DFT results

- Mn3O4 (I41/amd): r2SCAN+U highest phonon frequency ω_max 675 cm^-1, maximum ω_LO(Γ) 675 cm^-1, mean phonon frequency 355 cm^-1, Debye temperature from the mean phonon frequency 681 K, largest frequency gap in the phonon band structure 0 cm^-1, zero-point energy (ZPE) 66.0 meV per atom
- PbHo2S4 (Pnma, orthorhombic): r2SCAN highest phonon frequency ω_max 340 cm^-1, maximum ω_LO(Γ) 340 cm^-1, mean phonon frequency 163 cm^-1, Debye temperature from the mean phonon frequency 312 K, largest frequency gap in the phonon band structure 0 cm^-1, zero-point energy (ZPE) 30.2 meV per atom
- CsBa2Cr2F11 (I4/mmm, tetragonal): r2SCAN+U highest phonon frequency ω_max 645 cm^-1, maximum ω_LO(Γ) 645 cm^-1, mean phonon frequency 253 cm^-1, Debye temperature from the mean phonon frequency 485 K, largest frequency gap in the phonon band structure 82 cm^-1, zero-point energy (ZPE) 47.1 meV per atom
- VS (vanadium monosulfide) (Cmcm, orthorhombic): r2SCAN highest phonon frequency ω_max 373 cm^-1, mean phonon frequency 243 cm^-1, Debye temperature from the mean phonon frequency 466 K, largest frequency gap in the phonon band structure 29 cm^-1, zero-point energy (ZPE) 45.2 meV per atom, specific heat c_v at 298 K 0.532 J g⁻¹ K⁻¹
- Na6SnCl8 (Fm-3m, cubic): r2SCAN+rVV10 highest phonon frequency ω_max 255 cm^-1, maximum ω_LO(Γ) 255 cm^-1, mean phonon frequency 140 cm^-1, Debye temperature from the mean phonon frequency 269 K, largest frequency gap in the phonon band structure 0 cm^-1, zero-point energy (ZPE) 26.1 meV per atom
- MoNi4 (I4/m, tetragonal): r2SCAN highest phonon frequency ω_max 284 cm^-1, mean phonon frequency 201 cm^-1, Debye temperature from the mean phonon frequency 386 K, largest frequency gap in the phonon band structure 0 cm^-1, zero-point energy (ZPE) 37.4 meV per atom, specific heat c_v at 298 K 0.347 J g⁻¹ K⁻¹
- BaGe4O9 (barium tetragermanate) (P321, trigonal): r2SCAN highest phonon frequency ω_max 921 cm^-1, mean phonon frequency 405 cm^-1, Debye temperature from the mean phonon frequency 778 K, largest frequency gap in the phonon band structure 72 cm^-1, zero-point energy (ZPE) 75.4 meV per atom, specific heat c_v at 298 K 0.437 J g⁻¹ K⁻¹
- BaBiGaO4 (P2_1/m, monoclinic): r2SCAN highest phonon frequency ω_max 715 cm^-1, maximum ω_LO(Γ) 715 cm^-1, mean phonon frequency 285 cm^-1, Debye temperature from the mean phonon frequency 547 K, largest frequency gap in the phonon band structure 76 cm^-1, zero-point energy (ZPE) 53.0 meV per atom
- MgIn2N2 (R-3m, rhombohedral): r2SCAN highest phonon frequency ω_max 570 cm^-1, maximum ω_LO(Γ) 547 cm^-1, mean phonon frequency 287 cm^-1, Debye temperature from the mean phonon frequency 551 K, largest frequency gap in the phonon band structure 0 cm^-1, zero-point energy (ZPE) 53.4 meV per atom
- Ba4OBr6 (P6_3mc, hexagonal): r2SCAN+rVV10 highest phonon frequency ω_max 347 cm^-1, maximum ω_LO(Γ) 347 cm^-1, mean phonon frequency 109 cm^-1, Debye temperature from the mean phonon frequency 209 K, largest frequency gap in the phonon band structure 142 cm^-1, zero-point energy (ZPE) 20.3 meV per atom
- Cs(NH3)NH2 (Pnma, orthorhombic): r2SCAN highest phonon frequency ω_max 3510 cm^-1, mean phonon frequency 1117 cm^-1, Debye temperature from the mean phonon frequency 2142 K, largest frequency gap in the phonon band structure 1369 cm^-1, zero-point energy (ZPE) 207.7 meV per atom, specific heat c_v at 298 K 0.636 J g⁻¹ K⁻¹
- Ba2CuTaO6 (Fm-3m, cubic): r2SCAN highest phonon frequency ω_max 754 cm^-1, mean phonon frequency 296 cm^-1, Debye temperature from the mean phonon frequency 568 K, largest frequency gap in the phonon band structure 72 cm^-1, zero-point energy (ZPE) 55.0 meV per atom, specific heat c_v at 298 K 0.335 J g⁻¹ K⁻¹